DFT results

DFT (r2SCAN) run on NbFe4Ni15 (P4/mmm) finished: energy above the convex hull = 19 meV/atom, crystal binding energy relative to isolated atoms = 4.89 eV/atom, density of states at the Fermi level = 0.57 per eV per atom, Sommerfeld constant without mass enhancement = 26.8 mJ/(mol K²), ρ_calc = 8.95 g/cm3
r2SCAN+U run on MnAgO₃ (P1̄, No. 2) finished: energy above the convex hull = 45 meV/atom, density of states at the Fermi level = 0.06 per eV per atom, Sommerfeld constant without mass enhancement = 0.75 mJ/(mol K²), ρ_calc = 6.23 g/cm3